When θ-TaN (P-6m2) (at 3 GPa) is calculated with MS2, the density of electronic states g(E) within roughly 0.2 eV on either side of the Fermi level is 0.028 states/eV per atom.
When an atomically thin sheet of Nb$_{2}$Ta$_{2}$SSe$_{7}$ (Cm, #8) (1 layer) is calculated with PBE+D3(BJ), the density of electronic states g(E) within roughly 0.2 eV on either side of the Fermi level is 0.592 states/eV per atom.
When MAX-phase Ti$_{2}$CGe (-1.5% uniaxial strain along [0001]) is calculated with r2SCAN meta-GGA, the density of electronic states g(E) within roughly 0.2 eV on either side of the Fermi level is 0.390 states/eV per atom, the elastic strain energy is 2.585 meV atom⁻¹ and the applied uniaxial stress (σ > 0 for tension) is -4.165 GPa.
We ran DFT-LDA on Pd$_{2}$CaP$_{2}$ (I4/mmm, #139) (on the lattice of SrPd2P2) and found that its density of electronic states g(E) within roughly 0.2 eV on either side of the Fermi level is 0.367 states/eV per atom.
When RuZrN (P4/nmm, #129) is calculated with DFT (PBE), the density of electronic states g(E) within roughly 0.2 eV on either side of the Fermi level is 0.850 states/eV per atom, the spin polarisation near the Fermi level is 3.65 % and the max. atomic spin moment m$_{s}$ is 0.456 Bohr magnetons.
We ran r2SCAN meta-GGA on B1 scandium monosulfide (at 8 GPa) and found that its density of electronic states g(E) within roughly 0.2 eV on either side of the Fermi level is 0.467 states/eV per atom, its average Fermi velocity is 8.069 10⁵ m/s, its Drude ħω_p (rms average over x, y and z) is 7.068 eV and its product of resistivity and electron mean free path, averaged over directions is 8.375 10⁻¹⁶ Ω m².
When α-scandium (-3% uniaxial strain along [0001]) is calculated with r2SCAN meta-GGA, the density of electronic states g(E) within roughly 0.2 eV on either side of the Fermi level is 1.811 states/eV per atom, the average Fermi velocity is 2.553 10⁵ m/s, the Drude ħω_p (rms average over x, y and z) is 3.961 eV, the basal-plane Drude plasma energy ħω_p is 3.283 eV, the c-axis Drude plasma frequency is 5.051 eV and the product of resistivity and electron mean free path, averaged over directions is 8.999 10⁻¹⁶ Ω m².
We ran DFT (PBEsol) on Cu$_{2}$AgRu (P3m1, #156) and found that its density of electronic states g(E) within roughly 0.2 eV on either side of the Fermi level is 0.818 states/eV per atom, its average Fermi velocity is 4.202 10⁵ m/s, its Drude ħω_p (rms average over x, y and z) is 6.263 eV, its basal-plane Drude plasma energy ħω_p is 6.773 eV, its c-axis Drude plasma frequency is 5.094 eV and its product of resistivity and electron mean free path, averaged over directions is 7.013 10⁻¹⁶ Ω m².